When CaO6Br2 in C2/c is calculated with r2SCAN, the transverse sound velocity vt of the polycrystalline aggregate is 2.167 km s⁻¹ and the ΘD (elastic) is 291.2 K.
We ran PET-OMat-S (machine-learned potential) on Ta4NbMo2 in Cmmm and found that its transverse sound velocity vt of the polycrystalline aggregate is 2.302 km s⁻¹ and its ΘD (elastic) is 293.8 K.
We ran PET-MAD-S 1.6 (machine-learned potential) on ordered Na₀.₅Li₀.₅Ta₀.₇₅Nb₀.₂₅Te₂ in Cm and found that its transverse sound velocity vt of the polycrystalline aggregate is 2.085 km s⁻¹ and its ΘD (elastic) is 238.1 K.
When La₂Al₃Si in Pmm2 is calculated with PBEsol, the transverse sound velocity vt of the polycrystalline aggregate is 3.452 km s⁻¹ and the ΘD (elastic) is 396.5 K.
We ran PBEsol on ordered Ba₀.₅Sr₀.₅PbTe₂ in P2/m and found that its transverse sound velocity vt of the polycrystalline aggregate is 1.779 km s⁻¹ and its ΘD (elastic) is 178.0 K.
We ran PBEsol on Ba2CaRuO6 in I4/m (remark: not the ground state) and found that its transverse sound velocity vt of the polycrystalline aggregate is 2.611 km s⁻¹ and its ΘD (elastic) is 360.9 K.
When AgAlSeTe in I212121 is calculated with r2SCAN, the transverse sound velocity vt of the polycrystalline aggregate is 1.825 km s⁻¹ and the ΘD (elastic) is 202.2 K.
We ran MACE-MPA-0 (machine-learned potential) on CsRbHfCl₆ in F4̄3m and found that its transverse sound velocity vt of the polycrystalline aggregate is 1.236 km s⁻¹ and its ΘD (elastic) is 127.2 K.
We ran MACE-MPA-0 (machine-learned potential) on Bi₅SbWO₁₂ in P1 and found that its transverse sound velocity vt of the polycrystalline aggregate is 1.774 km s⁻¹ and its ΘD (elastic) is 235.8 K.
When ordered CdSe₀.₂₅Te₀.₅S₀.₂₅ in Pm is calculated with Stillinger-Weber (force field), the transverse sound velocity vt of the polycrystalline aggregate is 2.115 km s⁻¹ and the ΘD (elastic) is 225.8 K.
When ordered NaLaSe₁.₅S₀.₅ in Cm is calculated with PBEsol, the transverse sound velocity vt of the polycrystalline aggregate is 2.181 km s⁻¹ and the ΘD (elastic) is 240.5 K.
We ran HSE06 on AlBNAs in Pmm2 and found that its transverse sound velocity vt of the polycrystalline aggregate is 3.963 km s⁻¹ and its ΘD (elastic) is 574.0 K.